First-principles data

Free holes in LiAsF$_{6}$·3H$_{2}$O (space group P6$_{3}$mc, hexagonal) was studied in HSE06 + spin-orbit coupling, where its thermopower S with 1e+18 carriers/cm³ at 600 K equals 753 μV K⁻¹, its thermopower S with 1e+19 carriers/cm³ at 600 K equals 554 μV K⁻¹, its thermopower S with 1e+20 carriers/cm³ at 600 K equals 356 μV K⁻¹ and its thermopower S with 1e+21 carriers/cm³ at 600 K equals 157 μV K⁻¹.
Within DFT-HSE06, n-type conduction in half-Heusler ErNiSb is found to have a thermopower S with 1e+18 carriers/cm³ at 600 K of -40 μV K⁻¹, a thermopower S with 1e+19 carriers/cm³ at 600 K of -410 μV K⁻¹, a thermopower S with 1e+20 carriers/cm³ at 600 K of -262 μV K⁻¹ and a thermopower S with 1e+21 carriers/cm³ at 600 K of -90 μV K⁻¹.
Within r2SCAN + spin-orbit coupling, holes in PtTiO4 (space group I41md) (remark: The undoped crystal's own electrons and holes change the coefficient by 10 μV/K or more up to 10¹⁹ per cm³ at 900 K, and the second set's often at heavier doping and lower temperature too. Those values hang on the gap, and on giving electrons and holes the same relaxation time. r2SCAN usually makes a gap too narrow. HSE06 gives these bands a gap of 2.34 eV) is found to have a thermopower S with 1e+18 carriers/cm³ at 600 K of 723 μV K⁻¹, a thermopower S with 1e+19 carriers/cm³ at 600 K of 525 μV K⁻¹, a thermopower S with 1e+20 carriers/cm³ at 600 K of 328 μV K⁻¹ and a thermopower S with 1e+21 carriers/cm³ at 600 K of 145 μV K⁻¹.
Within r2SCAN + spin-orbit coupling, n-type conduction in S$_{2}$Sn (space group R$\bar{3}$m, rhombohedral) is found to have a thermopower S with 1e+18 carriers/cm³ at 600 K of -638 μV K⁻¹, a thermopower S with 1e+19 carriers/cm³ at 600 K of -440 μV K⁻¹, a thermopower S with 1e+20 carriers/cm³ at 600 K of -247 μV K⁻¹ and a thermopower S with 1e+21 carriers/cm³ at 600 K of -89 μV K⁻¹.
Within r2SCAN + spin-orbit coupling, n-type conduction in MgO$_{6}$Ta$_{2}$ (space group P321, trigonal) is found to have a thermopower S with 1e+18 carriers/cm³ at 600 K of -732 μV K⁻¹, a thermopower S with 1e+19 carriers/cm³ at 600 K of -534 μV K⁻¹, a thermopower S with 1e+20 carriers/cm³ at 600 K of -336 μV K⁻¹ and a thermopower S with 1e+21 carriers/cm³ at 600 K of -147 μV K⁻¹.
Within r2SCAN + spin-orbit coupling, n-type conduction in Ge$_{2}$O$_{7}$Sr$_{2}$Zn melilite is found to have a thermopower S with 1e+18 carriers/cm³ at 600 K of -466 μV K⁻¹, a thermopower S with 1e+19 carriers/cm³ at 600 K of -272 μV K⁻¹ and a thermopower S with 1e+20 carriers/cm³ at 600 K of -106 μV K⁻¹.
Within r2SCAN + spin-orbit coupling, free holes in Ba$_{3}$MoO$_{6}$ (space group C2/m, monoclinic) is found to have a thermopower S with 1e+18 carriers/cm³ at 600 K of 696 μV K⁻¹, a thermopower S with 1e+19 carriers/cm³ at 600 K of 498 μV K⁻¹, a thermopower S with 1e+20 carriers/cm³ at 600 K of 305 μV K⁻¹ and a thermopower S with 1e+21 carriers/cm³ at 600 K of 146 μV K⁻¹.
Within r2SCAN + spin-orbit coupling, n-type conduction in Ge$_{2}$Sb$_{2}$Se$_{5}$ (space group P$\bar{3}$m1, trigonal) (remark: The undoped crystal's own electrons and holes change the coefficient by 10 μV/K or more up to 10¹⁹ per cm³ at 600 K and up to 10¹⁹ at 900 K, and the second set's often at heavier doping and lower temperature too. Those values, of which some even have their sign reversed, hang on the gap, and on giving electrons and holes the same relaxation time. r2SCAN usually makes a gap too narrow. HSE06 gives these bands a gap of 0.38 eV) is found to have a thermopower S with 1e+18 carriers/cm³ at 600 K of -120 μV K⁻¹, a thermopower S with 1e+19 carriers/cm³ at 600 K of -255 μV K⁻¹ and a thermopower S with 1e+20 carriers/cm³ at 600 K of -147 μV K⁻¹.
Free holes in In$_{2}$Te$_{5}$ (space group I4/m, tetragonal) was studied in r2SCAN + spin-orbit coupling (remark: The undoped crystal's own electrons and holes change the coefficient by 10 μV/K or more up to 10¹⁸ per cm³ at 900 K, and the second set's often at heavier doping and lower temperature too. Those values hang on the gap, and on giving electrons and holes the same relaxation time. r2SCAN usually makes a gap too narrow. HSE06 gives these bands a gap of 1.45 eV), where its thermopower S with 1e+18 carriers/cm³ at 600 K equals 679 μV K⁻¹, its thermopower S with 1e+19 carriers/cm³ at 600 K equals 481 μV K⁻¹, its thermopower S with 1e+20 carriers/cm³ at 600 K equals 284 μV K⁻¹ and its thermopower S with 1e+21 carriers/cm³ at 600 K equals 98 μV K⁻¹.
Electrons in SnB2S4 (space group Cccm) was studied in r2SCAN + spin-orbit coupling, where its thermopower S with 1e+18 carriers/cm³ at 600 K equals -683 μV K⁻¹, its thermopower S with 1e+19 carriers/cm³ at 600 K equals -486 μV K⁻¹, its thermopower S with 1e+20 carriers/cm³ at 600 K equals -293 μV K⁻¹ and its thermopower S with 1e+21 carriers/cm³ at 600 K equals -122 μV K⁻¹.
Holes in CdZnSe2 (space group P-4m2) was studied in r2SCAN + spin-orbit coupling, where its thermopower S with 1e+18 carriers/cm³ at 600 K equals 597 μV K⁻¹, its thermopower S with 1e+19 carriers/cm³ at 600 K equals 401 μV K⁻¹, its thermopower S with 1e+20 carriers/cm³ at 600 K equals 223 μV K⁻¹ and its thermopower S with 1e+21 carriers/cm³ at 600 K equals 93 μV K⁻¹.
Within HSE06 + spin-orbit coupling, n-type conduction in ordered Ba$_{0.5}$Ca$_{0.5}$CrO$_{4}$ (space group P$\bar{3}$m1, trigonal) is found to have a thermopower S with 1e+18 carriers/cm³ at 600 K of -825 μV K⁻¹, a thermopower S with 1e+19 carriers/cm³ at 600 K of -627 μV K⁻¹, a thermopower S with 1e+20 carriers/cm³ at 600 K of -428 μV K⁻¹ and a thermopower S with 1e+21 carriers/cm³ at 600 K of -231 μV K⁻¹.
Holes in Li2Ti6O13 (space group C2/m) was studied in HSE06 + spin-orbit coupling (remark: The holes are so heavy that they may hop rather than move in bands, which the calculation assumes), where its thermopower S with 1e+18 carriers/cm³ at 600 K equals 821 μV K⁻¹, its thermopower S with 1e+19 carriers/cm³ at 600 K equals 623 μV K⁻¹, its thermopower S with 1e+20 carriers/cm³ at 600 K equals 424 μV K⁻¹ and its thermopower S with 1e+21 carriers/cm³ at 600 K equals 225 μV K⁻¹.
N-type conduction in NiRuSb$_{2}$Ti$_{2}$ (space group I$\bar{4}$2d, tetragonal) was studied in r2SCAN + spin-orbit coupling (remark: The undoped crystal's own electrons and holes change the coefficient by 10 μV/K or more up to 10¹⁹ per cm³ at 600 K and up to 10²⁰ at 900 K, and the second set's often at heavier doping and lower temperature too. Those values hang on the gap, and on giving electrons and holes the same relaxation time. HSE06 gives these bands a gap of 0.75 eV), where its thermopower S with 1e+18 carriers/cm³ at 600 K equals -192 μV K⁻¹, its thermopower S with 1e+19 carriers/cm³ at 600 K equals -435 μV K⁻¹, its thermopower S with 1e+20 carriers/cm³ at 600 K equals -264 μV K⁻¹ and its thermopower S with 1e+21 carriers/cm³ at 600 K equals -101 μV K⁻¹.
Free holes in AgCuIn$_{2}$Te$_{4}$ (space group I$\bar{4}$, tetragonal) was studied in HSE06 + spin-orbit coupling, where its thermopower S with 1e+18 carriers/cm³ at 600 K equals 537 μV K⁻¹, its thermopower S with 1e+19 carriers/cm³ at 600 K equals 341 μV K⁻¹, its thermopower S with 1e+20 carriers/cm³ at 600 K equals 161 μV K⁻¹ and its thermopower S with 1e+21 carriers/cm³ at 600 K equals 59 μV K⁻¹.
N-type conduction in AlNOZn (space group Pmc2$_{1}$, orthorhombic) was studied in HSE06 + spin-orbit coupling, where its thermopower S with 1e+18 carriers/cm³ at 600 K equals -424 μV K⁻¹, its thermopower S with 1e+19 carriers/cm³ at 600 K equals -231 μV K⁻¹ and its thermopower S with 1e+20 carriers/cm³ at 600 K equals -80 μV K⁻¹.
Within r2SCAN + spin-orbit coupling, free holes in BiO$_{6}$SbW (space group C2, monoclinic) is found to have a thermopower S with 1e+18 carriers/cm³ at 600 K of 728 μV K⁻¹, a thermopower S with 1e+19 carriers/cm³ at 600 K of 530 μV K⁻¹, a thermopower S with 1e+20 carriers/cm³ at 600 K of 332 μV K⁻¹ and a thermopower S with 1e+21 carriers/cm³ at 600 K of 139 μV K⁻¹.
Within r2SCAN + spin-orbit coupling, free holes in In$_{2}$S$_{7}$Sn$_{3}$ (space group P2$_{1}$/m, monoclinic) (remark: The undoped crystal's own electrons and holes change the coefficient by 10 μV/K or more up to 10¹⁸ per cm³ at 600 K and up to 10¹⁹ at 900 K, and the second set's often at heavier doping and lower temperature too. Those values hang on the gap, and on giving electrons and holes the same relaxation time. r2SCAN usually makes a gap too narrow. HSE06 gives these bands a gap of 1.02 eV) is found to have a thermopower S with 1e+18 carriers/cm³ at 600 K of 533 μV K⁻¹, a thermopower S with 1e+19 carriers/cm³ at 600 K of 390 μV K⁻¹ and a thermopower S with 1e+20 carriers/cm³ at 600 K of 196 μV K⁻¹.
Within r2SCAN + spin-orbit coupling, free holes in C$_{4}$H$_{7}$N$_{8}$NaO$_{3}$ (space group P$\bar{1}$, triclinic) (remark: The holes are so heavy that they may hop rather than move in bands, which the calculation assumes) is found to have a thermopower S with 1e+18 carriers/cm³ at 600 K of 761 μV K⁻¹, a thermopower S with 1e+19 carriers/cm³ at 600 K of 563 μV K⁻¹, a thermopower S with 1e+20 carriers/cm³ at 600 K of 364 μV K⁻¹ and a thermopower S with 1e+21 carriers/cm³ at 600 K of 163 μV K⁻¹.
Within HSE06 + spin-orbit coupling, n-type conduction in KLiO (space group Cmce, orthorhombic) is found to have a thermopower S with 1e+18 carriers/cm³ at 600 K of -486 μV K⁻¹, a thermopower S with 1e+19 carriers/cm³ at 600 K of -290 μV K⁻¹ and a thermopower S with 1e+20 carriers/cm³ at 600 K of -118 μV K⁻¹.
N-type conduction in AgSnTm (space group P6$_{3}$mc, hexagonal) was studied in DFT-HSE06, where its thermopower S with 1e+18 carriers/cm³ at 600 K equals -21 μV K⁻¹, its thermopower S with 1e+19 carriers/cm³ at 600 K equals -21 μV K⁻¹, its thermopower S with 1e+20 carriers/cm³ at 600 K equals -21 μV K⁻¹ and its thermopower S with 1e+21 carriers/cm³ at 600 K equals -21 μV K⁻¹.
Within HSE06 + spin-orbit coupling, n-type conduction in wurtzite-derived Mg$_{2}$N$_{3}$Sb is found to have a thermopower S with 1e+18 carriers/cm³ at 600 K of -404 μV K⁻¹, a thermopower S with 1e+19 carriers/cm³ at 600 K of -214 μV K⁻¹ and a thermopower S with 1e+20 carriers/cm³ at 600 K of -72 μV K⁻¹.
Within HSE06 + spin-orbit coupling, n-type conduction in beta-HNSr is found to have a thermopower S with 1e+18 carriers/cm³ at 600 K of -621 μV K⁻¹, a thermopower S with 1e+19 carriers/cm³ at 600 K of -423 μV K⁻¹, a thermopower S with 1e+20 carriers/cm³ at 600 K of -232 μV K⁻¹ and a thermopower S with 1e+21 carriers/cm³ at 600 K of -83 μV K⁻¹.
Within HSE06 + spin-orbit coupling, free holes in BrMoTe$_{4}$ (space group P$\bar{1}$, triclinic) is found to have a thermopower S with 1e+18 carriers/cm³ at 600 K of 666 μV K⁻¹, a thermopower S with 1e+19 carriers/cm³ at 600 K of 468 μV K⁻¹, a thermopower S with 1e+20 carriers/cm³ at 600 K of 272 μV K⁻¹ and a thermopower S with 1e+21 carriers/cm³ at 600 K of 91 μV K⁻¹.